DFT results

- Sn2SbTe [#141]: r2SCAN+rVV10 free-carrier plasma energy without interband screening 5.80 eV, minimum unscreened ħω_p over polarizations 4.65 eV, lowest plasmon energy ħω_pl 14.92 eV, plasmonic figure of merit −ε′/ε″ at 633 nm 0.68, absorptance averaged over the solar spectrum in the opaque limit 26 %, visible light transmittance of a 10 nm film 12 %